Computed values

r²SCAN+U gives the KCrV2O7 (100) surface (space group P2/c) (outermost layer a half layer of K, subsurface O) a magnetization integrated within the sphere around each topmost Cr atom of 2.37 μ_B.
r2SCAN gives Zr2Ga (space group I4/mcm) a mean linear CTE at 300 K of 9.2 ppm/K, a mean coefficient of linear thermal expansion from 300 to 1000 K of 9.8 ppm/K, a fully quasi-harmonic thermal expansion coefficient at 300 K of 9.6 ppm/K, an electronic thermal expansion coefficient αel of 0.3 ppm/K, a Gruneisen constant at 300 K of 1.53 and a thermal pressure coefficient γV at 300 K of 3.0 MPa/K.
r2SCAN predicts that CeIrSi (space group P213) has a principal EFG component Vzz at the Si site of 4.42 ×10²¹ V/m² and an electric field gradient asymmetry η at the silicon nucleus of 0.00.
r²SCAN+rVV10 with dielectric-dependent hybrid r²SCAN band edges gives the cubic CuBr(110)/tetragonal InGaP2(112) [zincblende (110)] heterojunction, lattice match 2 (remark: not checked against measurements) a valence band offset ΔEv (positive if lower in InGaP2) of -0.41 eV and a conduction band offset ΔEc (positive if lower in InGaP2) of 0.37 eV.